DFT results

Cu₆AuZn₂ [C2/m] by r2SCAN meta-GGA => ⟨q_Bader⟩(Cu) 0.00 e, ⟨q_Bader⟩(Au) -0.70 e, ⟨q_Bader⟩(Zn) 0.34 e
ytterbium(II) bromide (YbBr₂) [Pbca], at T = 300 K by r2SCAN+rVV10 => cubic anharmonic force as a percentage of the harmonic force at classical thermal displacements 23, four-phonon scattering as a percentage of all scattering of heat-carrying phonons 7, percentage contribution of tunneling to thermal conductivity 20
BaGeOF₄ [Pbcm], Al incorporated on the Ge sublattice (Al_Ge), defect formation energy minimized over growth conditions by r2SCAN with HSE06 band edges (remark: further charges may be stable) => formation energy (charge 0, Fermi level at VBM) 1.48 eV, formation energy (charge -1, Fermi level at VBM) 3.60 eV
WPd₂Pt [I4/mmm], (001) biaxial strain, ε = +4.5% by GGA-PBEsol => cell volume per atom 15.2 Å^3/atom
Rh(SO₄)F [P1̄] by r2SCAN meta-GGA (remark: without LO-TO splitting) => maximum zone-center phonon frequency (no LO-TO splitting) 1145 cm⁻¹
NbPtB [Cmcm] by r2SCAN meta-GGA => principal EFG component Vzz at the Nb site 1.68 ×10²¹ V/m², EFG asymmetry parameter η at the Nb site 0.11, Nb quadrupolar coupling constant CQ (absolute value) 13.0 MHz, highest NQR transition frequency for Nb 2.17 MHz
Ba₂ScIrO₆ [Fm3̄m] by r2SCAN meta-GGA => modulus of elasticity in shear 93 GPa, Young's modulus 234 GPa
wolframite-type iron tungstate by revPBE => E_form -1.63 eV per atom; vs measured: formation enthalpy = -1155 kJ/mol (298 K)
ZrAuZn₁₁ [C2/m] by r2SCAN meta-GGA => modulus of elasticity in shear 58.9 GPa, Young's modulus 150 GPa, Poisson's ratio 0.28, mass density 8.59 g cm⁻³, bulk modulus (K) 111 GPa, universal anisotropic index 0.28
Zr₄CBi₂N [P3̄m1] by r2SCAN meta-GGA => principal EFG component Vzz at the N site -0.55 ×10²¹ V/m², EFG asymmetry parameter η at the N site 0.00, N quadrupolar coupling constant CQ (absolute value) 0.274 MHz, highest NQR transition frequency for N 0.205 MHz
SnS₀.₆₂₅Se₀.₃₇₅ [Pnma], statistically disordered mixed crystal by r2SCAN+rVV10 => E_form -0.50 eV per atom
Bi₂SeS₂(301) [Pnma] by r2SCAN meta-GGA => E_surf 0.18 J/m²
La2GeNbN5 [Cmc21] by r2SCAN meta-GGA => calculated minimum direct energy gap 1.17 eV
CuAlSnSe₄ [I4̄] by DFT-LDA (remark: without LO-TO splitting) => maximum zone-center phonon frequency (no LO-TO splitting) 356 cm⁻¹
Ba₂OI₂ [Ibam] by r2SCAN+rVV10 => electron DOS effective mass 0.54 m_0, effective density of states at the conduction band edge at 300 K 1e+19 per cm³, energy of the next conduction band above the lowest one 1.01 eV, hole mass 2.2 m_0, hole DOS mass mdh 3.4 m_0, effective density of states for holes at T = 300 K 1.6e+20 per cm³
CaYAu₅Ga₂ [P4/mmm] by r2SCAN meta-GGA => partial DOS of Ca 3d states at EF per eV and Ca atom 0.31, partial DOS of Y 4d states at EF per eV and Y atom 0.86, partial DOS of Au 5d states at EF per eV and Au atom 0.088, partial DOS of Ga 4s states at EF per eV and Ga atom 0.068, partial DOS of Ga 4p states at EF per eV and Ga atom 0.36